First-principles data

Task: estimate the r²SCAN+rVV10 with HSE06 band edges result for P-3m1 Ag2F(10-10) on I41/amd ZrSiO4(110) (remark: this method failed a lab check: a barrier's change between two metals on one substrate).
Answer: n-SBH 3.10 eV and p-SBH 3.39 eV

Q: What does r²SCAN with HSE06 band edges give for Y3Si5 on Si(111), with segregated As (remark: this method failed its lab check)?
A: The n-SBH is 0.15 eV and the p-SBH is 0.97 eV.

Task: estimate the r²SCAN+rVV10 with HSE06 band edges result for Ni (001) bonded to LiGaO2 (010).
Answer: n-SBH 1.61 eV

Q: What does r²SCAN with HSE06 band edges give for ZnO (10-10) covered by HfCo2 (remark: this method failed its lab check)?
A: The n-SBH is -0.26 eV and the p-SBH is 2.76 eV.

Task: estimate the r²SCAN+rVV10 with HSE06 band edges result for V (110) bonded to LaOBr (001).
Answer: n-SBH 1.19 eV

Q: What does r²SCAN+rVV10 with HSE06 band edges give for the cubic Ni3Ge (110)/cubic Sc2O3 (110) interface (remark: this method failed a lab check: a barrier's change between two metals on one substrate)?
A: The n-SBH is 2.12 eV and the p-SBH is 3.56 eV.

Task: estimate the r²SCAN+rVV10 with HSE06 band edges result for the hexagonal Pr (0001)/orthorhombic Si2N2O (010) interface (remark: this method failed a lab check: a barrier's change between two metals on one substrate; 4f levels left out).
Answer: n-SBH 3.00 eV and p-SBH 3.65 eV

Q: What does r²SCAN+rVV10 with HSE06 band edges give for the face-centered cubic Au (110)/monoclinic Sc2Si2O7 (010) interface (remark: this method failed a lab check: a barrier's change between two metals on one substrate)?
A: The n-SBH is 3.04 eV and the p-SBH is 3.34 eV.